DFT results

- rubidium monofluorophosphate (space group Pnma, #62), n-type carriers: HSE06 + SOC peak thermoelectric power factor per relaxation time at room temperature 2.9 ×10¹⁰ W/(m K² s), peak thermoelectric power factor per relaxation time at 600 K 8.1 ×10¹⁰ W/(m K² s), peak thermoelectric power factor per relaxation time at 900 K 15 ×10¹⁰ W/(m K² s)